Simulation summary

Q: What does perturbation theory (r²SCAN) give for Ga4SbAs3 in P-43m?
A: The electronic relative permittivity ε_el provided to AMSET is 13.0.

Q: What does perturbation theory (r²SCAN) give for cubic Sc2O3 in Ia-3 (temperature: 900, bands: hse06, carriers: electrons, doping: 19)?
A: The electronic relative permittivity ε_el provided to AMSET is 4.3.